Simulation summary

Mo₃WTe₆Se₂ in P6̄m2 by r2SCAN + SOC (remark: The undoped crystal's own electrons and holes change the coefficient by 10 μV/K or more up to 10¹⁹ per cm³ at 600 K and up to 10²⁰ at 900 K, and the second set's often at heavier doping and lower temperature too. Those values, of which some even have their sign reversed, hang on the gap, and on giving electrons and holes the same relaxation time. r2SCAN usually makes a gap too narrow) → intrinsic Seebeck coefficient at 300 K -276 μV K⁻¹, intrinsic Seebeck coefficient at 600 K -179 μV K⁻¹, intrinsic Seebeck coefficient at 900 K -141 μV K⁻¹